According to r²SCAN+U, monoclinic BiCuO2 (space group P21/m, monoclinic) has a net magnetic moment of 0.00 μB/atom.

At the DFT (r2SCAN) level, Sr5Ir4As4Br2F4 (space group I4/mmm) shows a net magnetic moment of 0.00 μB/atom.

According to hybrid DFT (HSE06), WCo7 (space group Fm-3m) (+2% biaxial strain in the (001) plane) has a net magnetic moment of 1.59 μB/atom.

At the DFT (r2SCAN) level, monoclinic Na2ScInSe4 (space group P2/m, monoclinic) shows a net magnetic moment of 0.00 μB/atom.

According to DFT (r2SCAN), hexagonal LaPd5 (space group P6/mmm, hexagonal) has a net magnetic moment of 0.00 μB/atom.

At the DFT (r2SCAN) level, orthorhombic V2PdPt3 (space group Cmmm, orthorhombic) shows a net magnetic moment of 0.00 μB/atom.

According to r²SCAN+rVV10, trigonal NbO(SeO3)F (space group P31, trigonal) has a net magnetic moment of 0.00 μB/atom.

According to DFT (r2SCAN), orthorhombic CrMnP2 (space group Pmc21, orthorhombic) has a net magnetic moment of 0.00 μB/atom.

According to r²SCAN+rVV10, hexagonal Mn2Ge (space group P63/mmc, hexagonal) has a net magnetic moment of 2.11 μB/atom.

According to r²SCAN+U, triclinic K3Ba2WO6 (space group P-1, triclinic) has a net magnetic moment of 0.08 μB/atom.

At the DFT (r2SCAN) level, rhombohedral Mg2Ta2O5 (space group R-3, rhombohedral) shows a net magnetic moment of 0.00 μB/atom.

At the DFT (r2SCAN) level, orthorhombic TaIrAs (space group Pnma, orthorhombic) shows a net magnetic moment of 0.00 μB/atom.

At the DFT (r2SCAN) level, rhombohedral CrSnS2 (space group R-3m, rhombohedral) shows a net magnetic moment of 0.00 μB/atom.

According to r²SCAN+rVV10, rhombohedral Ba8NSe3S3 (space group R-3m, rhombohedral) has a net magnetic moment of 0.07 μB/atom.

According to DFT (r2SCAN), tetragonal Sm2Al3O6N (space group P-421m, tetragonal) (remark: 4f moments left out) has a net magnetic moment of 0.00 μB/atom.

At the r²SCAN+U+rVV10 level, monoclinic Mn2AuI8 (space group C2/m, monoclinic) shows a net magnetic moment of 0.82 μB/atom.

According to DFT (r2SCAN), tetragonal V2FeB2 (space group P4/mbm, tetragonal) has a net magnetic moment of 0.00 μB/atom.

At the r²SCAN+rVV10 level, rhombohedral chromium sulfide chloride (space group R3m, rhombohedral) shows a net magnetic moment of 1.00 μB/atom.

According to PBEsol+SOC, Zn2GeVAs4 (space group I-42m) (remark: not the ground state) has a net magnetic moment of 0.12 μB/atom.

According to r²SCAN+rVV10, hexagonal LaHf3As4 (space group P63/mmc, hexagonal) (remark: the magnetic order is undecided) has a net magnetic moment of 0.05 μB/atom.

At the DFT (r2SCAN) level, tetragonal TiNb4MoGa2 (space group P-4m2, tetragonal) (remark: the magnetic order is undecided) shows a net magnetic moment of 0.00 μB/atom.

According to r²SCAN+rVV10, orthorhombic TlPdUSe3 (space group Cmcm, orthorhombic) has a net magnetic moment of 0.00 μB/atom.

According to LDA+U, tetragonal Cs2CoClF5 (space group I4mm, tetragonal) has a net magnetic moment of 0.56 μB/atom.

According to PBEsol+SOC, orthorhombic URh2Ga2 (space group Fmmm, orthorhombic) has a net magnetic moment of 0.00 μB/atom.